First-principles data

| formula | space group | system | theory | Sommerfeld coefficient [mJ/(mol K²)] |
|---|---|---|---|---|
| lanthanum palladium gallium germanide LaPd2GaGe | P4/nmm, #129 | (100) facet, film thickness 4.3 Å | PBEsol+DMFT | 8.240 |
| corundum-type Ti2O3 | - | +3% strain along the [1-100] axis, no transverse cell relaxation | PBEsol+DMFT | 5.960 |
| molybdenum sulfide MoS2 | P63mc, #186 | - | PBEsol+DMFT | 3.009 |
| WPd2Ag intermetallic | P4/mmm, #123 | +0.75% biaxial strain parallel to (001) | PBEsol+DMFT | 4.552 |